cubic calcium fluoride, V_F-La_Ca associate
functional: HSE06 hybrid DFT
(+/0) defect level above the top of the valence band: 7.71 eV
(+/0) defect level below the bottom of the conduction band: 1.74 eV
(0/-) defect level above the top of the valence band: 8.91 eV
(0/-) defect level below the bottom of the conduction band: 0.54 eV
(-/2-) defect level above the top of the valence band: 9.39 eV
(-/2-) defect level below the bottom of the conduction band: 0.06 eV